Simulation summary

Within r2SCAN+rVV10 with HSE06 band edges, a Li_Mg center in chalcopyrite MgSnAs2 (space group #122) is found to have a (1−/0) CTL above the VBM of 0.03 eV and a (1−/0) CTL below the CBM of 1.27 eV.

Within r2SCAN+rVV10 with HSE06 band edges, a V_S center in RhSF (space group #156) (remark: further charges may be stable) is found to have a (1−/0) CTL above the VBM of 1.03 eV, a (1−/0) CTL below the CBM of 1.01 eV, a (2−/1−) CTL above the VBM of 1.62 eV and a (2−/1−) CTL below the CBM of 0.43 eV.

A Te_Zn center in ordered ZnTe0.5Se0.5 (space group #122) was studied in DFT-HSE06, where its (2−/1−) CTL above the VBM equals 1.83 eV and its (2−/1−) CTL below the CBM equals 0.46 eV.

Within r2SCAN+rVV10 with HSE06 band edges, O on I's site in PbIBr (space group Pnma) (remark: further charges may be stable) is found to have a (1−/0) CTL above the VBM of 0.73 eV and a (1−/0) CTL below the CBM of 2.53 eV.

Within r2SCAN with HSE06 band edges, a Ga_i center in Sc3Ga5O12 (space group #230) (remark: further charges may be stable) is found to have a (1+/3+) CTL above the VBM of 3.89 eV and a (1+/3+) CTL below the CBM of 1.56 eV.

A F_Te center in ordered Cd0.5Zn0.5Te (space group #122) was studied in r2SCAN+rVV10 with HSE06 band edges, where its (1−/1+) CTL above the VBM equals 1.07 eV and its (1−/1+) CTL below the CBM equals 0.81 eV.

Within DFT-HSE06, a Sr_In center in bixbyite In2O3 (at (0, 0, 0), Wyckoff 8a) is found to have a (1−/0) CTL above the VBM of 0.63 eV and a (1−/0) CTL below the CBM of 1.96 eV.

A C_P center in HgGa4P4Se (space group #160) (at (0, 0, 0.84), Wyckoff 3a) was studied in DFT-HSE06, where its (1−/0) CTL above the VBM equals 0.05 eV and its (1−/0) CTL below the CBM equals 1.58 eV.

Within r2SCAN with HSE06 band edges, N vacancy in Li2CN2 (space group I4/mmm) is found to have a (0/1+) CTL above the VBM of 3.67 eV, a (0/1+) CTL below the CBM of 1.23 eV, a (1−/0) CTL above the VBM of 4.71 eV and a (1−/0) CTL below the CBM of 0.18 eV.

An Al_Ti center in ordered SrZr0.75Ti0.25O3 (space group #2) was studied in DFT-HSE06, where its (1−/1+) CTL above the VBM equals 0.93 eV and its (1−/1+) CTL below the CBM equals 3.31 eV.

A Pt_i center in Li2PtH6 (space group #225) was studied in r2SCAN with HSE06 band edges (remark: further charges may be stable), where its (3+/4+) CTL above the VBM equals 1.41 eV, its (3+/4+) CTL below the CBM equals 2.49 eV, its (2+/3+) CTL above the VBM equals 1.58 eV, its (2+/3+) CTL below the CBM equals 2.32 eV, its (1+/2+) CTL above the VBM equals 1.87 eV and its (1+/2+) CTL below the CBM equals 2.03 eV.

Within r2SCAN with HSE06 band edges, In vacancy in AgIn(SO4)2 (space group C2/m) (remark: further charges may be stable) is found to have a (3−/2−) CTL above the VBM of 2.52 eV and a (3−/2−) CTL below the CBM of 1.79 eV.

Within DFT-HSE06, a H_i center in Hf2ON2 (space group #139) is found to have a (1−/1+) CTL above the VBM of 2.47 eV and a (1−/1+) CTL below the CBM of 0.55 eV.

Within DFT-HSE06, the S_Si-N_i associate in Si is found to have a (0/1+) CTL above the VBM of 1.10 eV and a (0/1+) CTL below the CBM of 0.05 eV.

Interstitial H in InGeTe3 (space group R-3) was studied in DFT-HSE06, where its (1−/1+) CTL above the VBM equals 0.96 eV and its (1−/1+) CTL below the CBM equals 0.19 eV.

Within DFT-HSE06, the Cl_O-V_Zr associate in m-ZrO2 (remark: Cl_O–v_Zr(+1) can rearrange into a lower defect; the host may rearrange around Cl_O–v_Zr(+1); Cl_O–v_Zr can rearrange into a lower defect) is found to have a (1−/1+) CTL above the VBM of 1.43 eV and a (1−/1+) CTL below the CBM of 3.78 eV.